First-principles data

Bi3(Se2O5)(SeO3)3F (P2_1)
functional: r²SCAN
remark: signs depend on the cell's orientation
lattice-mediated part of the Pockels coefficient r22: 1.91 pm/V
lattice-mediated part of the Pockels coefficient r61: 1.37 pm/V
lattice-mediated part of the Pockels coefficient r52: 0.78 pm/V
lattice-mediated part of the Pockels coefficient r12: 0.46 pm/V
lattice-mediated part of the Pockels coefficient r32: -0.83 pm/V
lattice-mediated part of the Pockels coefficient r43: -0.48 pm/V

La3InS6 (P2_12_12)
functional: r²SCAN
remark: signs depend on the cell's orientation
lattice-mediated part of the Pockels coefficient r63: 1.14 pm/V
lattice-mediated part of the Pockels coefficient r41: 0.04 pm/V
lattice-mediated part of the Pockels coefficient r52: -0.01 pm/V

Ba3MgTiWO9 (P6_3mc)
functional: r²SCAN
remark: signs depend on the cell's orientation
lattice-mediated part of the Pockels coefficient r33: 1.24 pm/V
lattice-mediated part of the Pockels coefficient r13: 0.41 pm/V
lattice-mediated part of the Pockels coefficient r51: -0.03 pm/V

Li8SiO6 (P63cm)
functional: r²SCAN
remark: signs depend on the cell's orientation
lattice-mediated part of the Pockels coefficient r33: 1.15 pm/V
lattice-mediated part of the Pockels coefficient r13: -0.53 pm/V
lattice-mediated part of the Pockels coefficient r51: -0.26 pm/V

Pb3TiO5 (P21)
functional: r²SCAN
remark: signs depend on the cell's orientation
lattice-mediated part of the Pockels coefficient r43: -2.17 pm/V
lattice-mediated part of the Pockels coefficient r32: -2.05 pm/V
lattice-mediated part of the Pockels coefficient r22: 0.84 pm/V
lattice-mediated part of the Pockels coefficient r41: -1.05 pm/V
lattice-mediated part of the Pockels coefficient r63: -0.13 pm/V
lattice-mediated part of the Pockels coefficient r12: 0.27 pm/V

monoclinic Cu2SiS3 (Cc)
functional: r²SCAN
remark: signs depend on the cell's orientation
lattice-mediated part of the Pockels coefficient r21: 0.82 pm/V
lattice-mediated part of the Pockels coefficient r62: 0.76 pm/V
lattice-mediated part of the Pockels coefficient r42: 0.62 pm/V
lattice-mediated part of the Pockels coefficient r11: -0.65 pm/V
lattice-mediated part of the Pockels coefficient r23: 0.14 pm/V
lattice-mediated part of the Pockels coefficient r31: 0.45 pm/V

CuAl5S8 (F-43m)
functional: r²SCAN
remark: signs depend on the cell's orientation
lattice-mediated part of the Pockels coefficient r41: 0.18 pm/V

ZnGa4As4S (R3m)
functional: r²SCAN
remark: signs depend on the cell's orientation
lattice-mediated part of the Pockels coefficient r33: -1.29 pm/V
lattice-mediated part of the Pockels coefficient r22: 0.63 pm/V
lattice-mediated part of the Pockels coefficient r51: 0.27 pm/V
lattice-mediated part of the Pockels coefficient r13: 0.20 pm/V